Calculated properties

Within PBEsol+D3(BJ), SiCl4 (space group I-43m) (at 0.5 GPa) is found to have a mean electron effective mass of 0.80 m_e. Ba<sub>2</sub>SrGe<sub>6</sub> (space group Immm) was studied in DFT-r2SCAN, where its absorption of a small sphere in water (400 to 700 nm) equals 9.2 μm²/μm³ and its absorption of a small sphere in water (700 to 1350 nm) equals 7.8 μm²/μm³. P<sub>4</sub>Se<sub>3</sub> (tetraphosphorus triselenide) (space group P2<sub>1</sub>/m) was studied in r2SCAN's bands fitted to HSE06's (with spin-orbit coupling), where its band gap of the bands used, in HSE06 with spin-orbit coupling, negative for an overlap equals 2.56 eV. KLiUSe<sub>3</sub> (space group Cmcm) was studied in r2SCAN+rVV10, where its nearest neighbours (Li–Se) equals 2.49 Å, its nearest neighbours (U–Se) equals 2.84 Å and its nearest neighbours (K–Se) equals 3.30 Å. Within r2SCAN+rVV10 with HSE06 band edges, orthorhombic YCuS<sub>2</sub>(001) on a triclinic Mg<sub>2</sub>V<sub>2</sub>O<sub>7</sub>(001) substrate is found to have a valence offset (film less substrate) of 2.30 eV and a conduction offset (film less substrate) of 0.726 eV. Within r2SCAN+rVV10, Nb<sub>3</sub>PoBr<sub>3</sub>Cl<sub>4</sub> (space group P3m1) is found to have a net magnetic moment of 0.00 μB/atom. Y<sub>6</sub>Si<sub>2</sub>SbSe<sub>3</sub> (space group C2/m) was studied in r2SCAN+rVV10, where its nearest neighbours (Y–Si) equals 2.83 Å, its nearest neighbours (Y–Se) equals 2.90 Å and its nearest neighbours (Y–Sb) equals 2.98 Å. CdAl<sub>4</sub>Sb<sub>4</sub>Te (space group Imm2) (temperature: 300) was studied in Boltzmann equation in PET-MAD, on a structure that the potential relaxed and DFT didn't, where its mean lattice thermal conductivity at 300 K by the Boltzmann equation in a learned potential equals 6.53 W/(m K), its lattice thermal conductivity in its best direction at 300 K by the Boltzmann equation in a learned potential equals 7.98 W/(m K), its lattice thermal conductivity in its worst direction at 300 K by the Boltzmann equation in a learned potential equals 3.79 W/(m K), its ratio of the best direction's lattice thermal conductivity to the worst's at 300 K by the Boltzmann equation in a learned potential equals 2.11, its mean lattice thermal conductivity with one isotope of each element at 300 K by the Boltzmann equation in a learned potential equals 6.62 W/(m K) and its mean width of the phonons, as a share of their frequency, at 300 K by the Boltzmann equation in a learned potential equals 0.98 %. Within DFT-r2SCAN, Sr<sub>2</sub>BiSbO<sub>6</sub> (space group C2/m) is found to have a bulk modulus of 135 GPa. Within DFT-r2SCAN, the (010) face of Y<sub>5</sub>Si<sub>4</sub> (space group P2<sub>1</sub>/c) (a half layer of Y termination above 2 Si, Si, Si, Y, 3 Y, 3 Y, Y, Si, Si, 2 Si and 2 Y) is found to have a tensile surface stress averaged over directions of 0.7 N/m. SrLaIn<sub>2</sub> (space group P2<sub>1</sub>/m) was studied in DFT-r2SCAN, where its plasma frequency equals 2.01 eV, its rms Fermi velocity equals 3.31 ×10⁵ m/s, its resistivity times mean free path equals 43.3 ×10⁻¹⁶ Ω m², its lowest plasma frequency equals 1.13 eV, its highest plasma frequency equals 2.60 eV and its resistivity times mean free path along best axis equals 29.6 ×10⁻¹⁶ Ω m². CaY<sub>4</sub>Te<sub>5</sub> (space group I4/m) was studied in r2SCAN+rVV10, where its reflectance (450 nm) equals 14 %, its reflectance (550 nm) equals 11 %, its reflectance (633 nm) equals 27 % and its reflectance (650 nm) equals 32 %.